| Formula | Symmetry | System | Method | Remark | Result |
|---|---|---|---|---|---|
| tetrafluorosilane | I-43m | (310) slab | r²SCAN+rVV10 | - | surface energy 0.12 J m⁻² |
| Y2LaBa3Te6 | C2/m | - | r²SCAN+rVV10 | - | elastic modulus c44 41.6 GPa; elastic modulus c55 41.3 GPa; elastic modulus c66 27.6 GPa; elastic modulus c15 -18.8 GPa; elastic modulus c25 19.0 GPa; elastic modulus c35 0.2 GPa |
| Mg3Pd4Si | I4/mmm | - | r2SCAN | - | optical dielectric constant (real part, 633 nm) -7.5; imaginary part of the relative permittivity at 633 nm 5.5 |
| AlMnFe2 | F-43m | - | r2SCAN | - | elastic modulus c11 189 GPa; elastic modulus c12 134 GPa; elastic modulus c44 122 GPa |
| PaCoBaO5 | C2/c | - | r²SCAN+U | - | hole mass mh at 7 degrees from [101] 2.5 m_e; effective mass of holes in the [10−1] direction 11 m_e; effective mass of holes in the b direction 15 m_e |
| SnGeO4 | Cmmm | v_Sn defect, defect formation energy minimized over growth conditions | r²SCAN with HSE06 band edges | - | formation energy (charge +4, Fermi level at VBM) 5.11 eV; formation energy (charge +3, Fermi level at VBM) 4.74 eV; formation energy (charge +1, Fermi level at VBM) 6.34 eV; formation energy (charge 0, Fermi level at VBM) 7.57 eV; formation energy (charge -1, Fermi level at VBM) 9.56 eV; formation energy (charge -3, Fermi level at VBM) 13.50 eV |
| TaSbO4 | Pnna | - | r2SCAN | - | elastic modulus c11 235 GPa; elastic modulus c12 36.9 GPa; elastic modulus c13 68.9 GPa; elastic modulus c22 221 GPa; elastic modulus c23 50.1 GPa; elastic modulus c33 153 GPa |
| Ba3Sc(CO3)F7 | Cmcm | O vacancy, site 8g at 0.1 0.59 0.25 | r²SCAN with HSE06 band edges | further charges may be stable | full width at half maximum of the emission band at 300 K for electron capture at charge +1 1.10 eV |
| AlAg2Ca3 | P4/mmm | - | r2SCAN | - | reflectance at 450 nm 46 %; reflectance at 550 nm 56 %; reflectance at 633 nm 59 %; reflectance at 650 nm 62 % |
| PuMnCl6 | C2/m | - | r²SCAN+U+rVV10 | - | Mn-site Vzz 2.54 ×10²¹ V/m²; ηQ(Mn) 0.29; magnitude of the Mn quadrupole coupling constant 20.3 MHz; Mn NQR frequency ν_NQR (highest line) 5.99 MHz |
| AuCN | P6mm | - | r²SCAN+rVV10 | - | occupation n_5d per Au atom 9.4; DOS-weighted average of E − E_VBM over occupied Au 5d states -3.16 eV; occupation n_2p per C atom 2.5; DOS-weighted average of E − E_VBM over occupied C 2p states -4.62 eV; occupation n_2p per N atom 3.8; DOS-weighted average of E − E_VBM over occupied N 2p states -4.77 eV |
| MgHf2In | P4/mmm | - | PBEsol | - | volume per atom 20.7 Å³/atom |
| PbP7 | P21/c | - | r²SCAN + spin-orbit coupling | The undoped crystal's own electrons and holes change the coefficient by 10 μV/K or more up to 10¹⁸ per cm³ at 900 K, and the second set's often at heavier doping and lower temperature too. Those values hang on the gap, and on giving electrons and holes the same relaxation time. r2SCAN usually makes a gap too narrow. HSE06 gives these bands a gap of 1.21 eV | σ/τ at zero doping and T = 600 K 0.0014 ×10¹⁸ per Ω m s; σ/τ at zero doping and T = 900 K 0.045 ×10¹⁸ per Ω m s |
| ZnCa2SbAs | P21/m | - | r²SCAN + spin-orbit coupling | - | hole-band spin splitting 0.00 meV; valence-band spin-splitting coefficient α 0.00 eV Å; CB spin splitting 0.00 meV; k-linear conduction-band spin-splitting coefficient 0.00 eV Å |
| CuMgO2 | I41/amd | - | r2SCAN | - | mean force-constant self-term for Cu 173 N/m; mean force-constant self-term for Mg 199 N/m; mean force-constant self-term for O 176 N/m |
| La2Ba2Si4O13 | P-1 | - | HSE06 | - | calculated min. direct gap 6.93 eV; calculated fundamental gap including spin–orbit effects 6.86 eV |